## Ta3Zn4 [I4/mmm]
r2SCAN results
energy above the hull (EAH): 119 meV atom⁻¹
cohesive energy (E_coh): 4.29 eV/atom
density of states at the Fermi energy: 0.39 per eV per atom
bare Sommerfeld coefficient: 6.37 mJ/(mol K²)
density: 12.28 g/cm^3
DFT+SOC formation energy: -0.036 eV/atom

## IrB2 [Pmmn]
r2SCAN results
energy above the hull (EAH): 59 meV atom⁻¹
cohesive energy (E_coh): 6.62 eV/atom
density of states at the Fermi energy: 0.26 per eV per atom
bare Sommerfeld coefficient: 1.83 mJ/(mol K²)
density: 12.43 g/cm^3
DFT+SOC formation energy: -0.110 eV/atom

## HfTi2Pd [P4mm, tetragonal]
r2SCAN results
energy above the hull (EAH): 55 meV atom⁻¹
cohesive energy (E_coh): 5.27 eV/atom
density of states at the Fermi energy: 0.91 per eV per atom
bare Sommerfeld coefficient: 8.60 mJ/(mol K²)
density: 9.08 g/cm^3
DFT+SOC formation energy: -0.311 eV/atom

## Nb2Ge [P4/nmm, tetragonal]
r2SCAN results
energy above the hull (EAH): 83 meV atom⁻¹
cohesive energy (E_coh): 6.01 eV/atom
density of states at the Fermi energy: 0.52 per eV per atom
bare Sommerfeld coefficient: 3.69 mJ/(mol K²)
density: 8.32 g/cm^3

## CaAu3Al2 [Pnma, orthorhombic]
r2SCAN results
energy above the hull (EAH): 8 meV atom⁻¹
cohesive energy (E_coh): 3.91 eV/atom
density of states at the Fermi energy: 0.37 per eV per atom
bare Sommerfeld coefficient: 5.22 mJ/(mol K²)
density: 9.46 g/cm^3
DFT+SOC formation energy: -0.682 eV/atom

## Rh5Ir4 [I4/mmm, tetragonal]
r2SCAN results
energy above the hull (EAH): 5 meV atom⁻¹
cohesive energy (E_coh): 6.21 eV/atom
density of states at the Fermi energy: 0.95 per eV per atom
bare Sommerfeld coefficient: 20.07 mJ/(mol K²)
density: 16.99 g/cm^3
DFT+SOC formation energy: -0.033 eV/atom

## HfTe5 [Cmcm, orthorhombic]
r2SCAN+rVV10 results
energy above the hull (EAH): 0.0 meV atom⁻¹
cohesive energy (E_coh): 3.70 eV/atom
density of states at the Fermi energy: 0.04 per eV per atom
bare Sommerfeld coefficient: 0.48 mJ/(mol K²)
density: 6.72 g/cm^3
DFT+SOC formation energy: -0.497 eV/atom
expt.: density = 6.858 g/cm³ (X-ray lattice constants)

## ScAuAs2 [P4/nmm]
r2SCAN results
energy above the hull (EAH): 169 meV atom⁻¹
cohesive energy (E_coh): 3.95 eV/atom
density of states at the Fermi energy: 0.33 per eV per atom
bare Sommerfeld coefficient: 3.08 mJ/(mol K²)
density: 8.70 g/cm^3
DFT+SOC formation energy: -0.651 eV/atom

## CoVTe4 [Pmn2_1, orthorhombic]
r2SCAN+rVV10 results
energy above the hull (EAH): 72 meV atom⁻¹
cohesive energy (E_coh): 3.62 eV/atom
density of states at the Fermi energy: 0.31 per eV per atom
bare Sommerfeld coefficient: 4.32 mJ/(mol K²)
density: 7.02 g/cm^3
DFT+SOC formation energy: -0.295 eV/atom

## Li6AuSn [R-3m]
r2SCAN results
energy above the hull (EAH): 12 meV atom⁻¹
cohesive energy (E_coh): 2.43 eV/atom
density of states at the Fermi energy: 0.25 per eV per atom
bare Sommerfeld coefficient: 4.72 mJ/(mol K²)
density: 4.46 g/cm^3
DFT+SOC formation energy: -0.410 eV/atom

## LaMgAl [P-62m, hexagonal]
r2SCAN results
energy above the hull (EAH): 8 meV atom⁻¹
cohesive energy (E_coh): 3.42 eV/atom
density of states at the Fermi energy: 0.25 per eV per atom
bare Sommerfeld coefficient: 1.74 mJ/(mol K²)
density: 3.92 g/cm^3

## Ca2Pt3Al9 [Cmcm, orthorhombic]
r2SCAN results
energy above the hull (EAH): 0.0 meV atom⁻¹
cohesive energy (E_coh): 4.69 eV/atom
density of states at the Fermi energy: 0.15 per eV per atom
bare Sommerfeld coefficient: 5.0 mJ/(mol K²)
density: 6.36 g/cm^3
DFT+SOC formation energy: -0.865 eV/atom

## Sc8Ga2Bi [C2/m, monoclinic]
r2SCAN results
energy above the hull (EAH): 76 meV atom⁻¹
cohesive energy (E_coh): 4.05 eV/atom
density of states at the Fermi energy: 0.75 per eV per atom
bare Sommerfeld coefficient: 19.6 mJ/(mol K²)
density: 4.81 g/cm^3
DFT+SOC formation energy: -0.390 eV/atom

## Ca2Pd5Bi [I4mm, tetragonal]
r2SCAN results
energy above the hull (EAH): 64 meV atom⁻¹
cohesive energy (E_coh): 3.92 eV/atom
density of states at the Fermi energy: 0.54 per eV per atom
bare Sommerfeld coefficient: 10.16 mJ/(mol K²)
density: 9.00 g/cm^3
DFT+SOC formation energy: -0.531 eV/atom

## La2Co3PdAs4 [P-4m2, tetragonal]
r2SCAN results
energy above the hull (EAH): 40 meV atom⁻¹
cohesive energy (E_coh): 4.60 eV/atom
density of states at the Fermi energy: 0.39 per eV per atom
bare Sommerfeld coefficient: 9.3 mJ/(mol K²)
density: 8.18 g/cm^3

## W2Mo3 [I4/mmm, tetragonal]
r2SCAN results
energy above the hull (EAH): 4 meV atom⁻¹
cohesive energy (E_coh): 6.57 eV/atom
density of states at the Fermi energy: 0.50 per eV per atom
bare Sommerfeld coefficient: 5.85 mJ/(mol K²)
density: 13.83 g/cm^3
DFT+SOC formation energy: 0.005 eV/atom